[DFT-HSE06] OsRbCl6 (No. 148): cell volume V (hexagonal axes) = 725.5 Å³, number of formula units Z = 3
[DFT-r2SCAN] SnCr6Ca (No. 51): cell volume V (64 atoms) = 1091 Å³, volume per atom = 17.04 Å³
[DFT-r2SCAN] Y2S2Te (No. 71): cell volume V (Z = 2) = 303.0 Å³, volume per atom = 30.30 Å³
[DFT-r2SCAN] Bi4Ba8O17 (No. 1): cell volume V (Z = 1) = 530.4 Å³, volume per atom = 18.29 Å³
[EAM (force field)] Al2CuAg2 (No. 12): cell volume V = 159.4 Å³, number of atoms in the cell = 10
[DFT-PBEsol] Ga2NAs (No. 115): cell volume V (Z = 1) = 65.63 Å³, volume per atom = 16.41 Å³
[MACE-MPA-0 (machine-learned potential)] ordered Ge0.75Sn0.25 (No. 156): cell volume V = 105.2 Å³, number of atoms in the cell = 4
[DFT-HSE06] AlIr2ZrY (No. 119): cell volume V = 197.6 Å³, number of atoms in the cell = 10
[r²SCAN+rVV10] NbReO6 (P-1): cell volume V (Z = 2) = 196.8 Å³, volume per atom = 12.30 Å³
[DFT-PBEsol] PbSi2 (No. 156): cell volume V = 309.6 Å³, number of atoms in the cell = 12
[MACE-MPA-0 (machine-learned potential)] calcium silicon nitride (No. 129): cell volume V (8 atoms) = 94.54 Å³, volume per atom = 11.82 Å³
[r²SCAN+rVV10] ZnMg2O3 (No. 11): cell volume V = 132.2 Å³, number of atoms in the cell = 12
[r²SCANh] Nd2O3 (Ia-3): cell volume V (80 atoms) = 1377 Å³
[DFT-PBEsol] HfZrN2 (No. 166): cell volume V (hexagonal axes) = 139.1 Å³, number of formula units Z = 3
[DFT-r2SCAN] Ba4Ge (No. 221): cell volume V = 294.1 Å³, number of atoms in the cell = 5, volume per atom = 58.82 Å³
[HSEsol] Sc8AsP5S2 (Immm): cell volume V = 579.5 Å³, number of formula units Z = 2
[r²SCAN0] Hf7RuO16 (Fm-3m): cell volume V (96 atoms) = 1004 Å³, volume per atom = 10.46 Å³
[r²SCAN+U] Ru3CuO12 (No. 161): cell volume V (hexagonal axes, Z = 6) = 1787 Å³, volume per atom = 18.61 Å³
[DFT-r2SCAN] Sn2Pb2CGe3 (Pmm2): cell volume V = 213.6 Å³, number of atoms in the cell = 8, volume per atom = 26.70 Å³
[MACE-MPA-0 (machine-learned potential)] chalcopyrite silver selenogallate: cell volume V (16 atoms) = 413.5 Å³
[DFT-HSE06] ordered Sc0.5Al0.5N (No. 38): cell volume V = 237.9 Å³, number of atoms in the cell = 24
[DFT-PBEsol] AlAu4Mg2Sr (No. 166): cell volume V (hexagonal axes) = 484.9 Å³, number of formula units Z = 3
[PET-OMat-S+D3(BJ) (machine-learned potential)] Bi2Se5 (No. 43): cell volume V = 1859 Å³, number of atoms in the cell = 56
[MACE-MPA-0 (machine-learned potential)] WNbCN (No. 156): cell volume V = 42.44 Å³, number of formula units Z = 1
[DFT-r2SCAN] NiPd5Al6 (No. 71): cell volume V (24 atoms) = 331.6 Å³
[PET-OMat-S (machine-learned potential)] RbNaCuBr4 (I-4m2): cell volume V = 534.5 Å³, number of formula units Z = 2
[DFT (LDA)] Ni6BAs2 (P-62m): cell volume V (Z = 1) = 93.58 Å³, volume per atom = 10.40 Å³
[DFT-r2SCAN] Pm5Cu6 (Cmmm): cell volume V = 486.0 Å³, number of formula units Z = 2
[DFT-PBEsol] Bi2TiCd (No. 160): cell volume V (hexagonal axes) = 335.5 Å³, number of atoms in the cell = 12
[rev-vdW-DF2] InGaO3 (No. 160): cell volume V (hexagonal axes) = 188.9 Å³, number of atoms in the cell = 15
[DFT-PBE] V2RbO4 (No. 12): cell volume V (14 atoms) = 200.3 Å³
[DFT-r2SCAN] Ni7Ti2 (No. 162): cell volume V = 406.8 Å³, number of atoms in the cell = 36